Simulation summary

With r2SCAN meta-GGA, we obtain for a single Au ↔ Zr site swap in A15 AuZr3 (Pm-3n, no. 223) (charge: 0) an energy cost of swapping two nearby atoms of 1.71 eV. Calculations on a single Cd ↔ Ga site swap in GaCdAsS (R3m, no. 160) (charge: 0) with r2SCAN meta-GGA yield an energy cost of swapping two nearby atoms of 0.76 eV. With r2SCAN meta-GGA, we obtain for a single Ba ↔ In site swap in In6Ba11O3 (I4/mcm, no. 140) (charge: 0) an energy cost of swapping two nearby atoms of 1.32 eV. Calculations on Ni and Ta on each other's sites in Ta2NiSe7 (C2/m) (charge: 0) with r²SCAN+rVV10 yield an energy cost of swapping two nearby atoms of 1.44 eV. With r2SCAN meta-GGA, we obtain for Gd and Si on each other's sites in Gd2SiO5 (P21/c) (charge: 0) an energy cost of swapping two nearby atoms of 4.93 eV. Calculations on a single Ag ↔ Y site swap in Ag2Y (I4/mmm, no. 139) (charge: 0) with r2SCAN meta-GGA yield an energy cost of swapping two nearby atoms of 2.16 eV. Calculations on a single Si ↔ Ti site swap in Ti7SiN8 (Fm-3m, no. 225) (charge: 0) with r2SCAN meta-GGA yield an energy cost of swapping two nearby atoms of -1.24 eV. Calculations on B and Hg on each other's sites in Hg3(BO3)2 (R-3c) (charge: 0) with r²SCAN+rVV10 (remark: ends as another defect, in which an exchanged atom lies far from the site that it was given) yield an energy cost of swapping two nearby atoms of 3.01 eV. Calculations on Ni and Zr on each other's sites in Zr4Ni2H9 (P-1) (charge: 0) with r2SCAN meta-GGA (remark: ends as another defect, in which an exchanged atom lies far from the site that it was given) yield an energy cost of swapping two nearby atoms of 3.19 eV. With r2SCAN meta-GGA, we obtain for a single Ir ↔ Si site swap in Ir2BaSi2 (P2_1/c, no. 14) (charge: 0) an energy cost of swapping two nearby atoms of 3.59 eV. Calculations on a single Ag ↔ In site swap in InAgS2 (Pna2_1, no. 33) (charge: 0) with r2SCAN meta-GGA yield an energy cost of swapping two nearby atoms of 1.18 eV.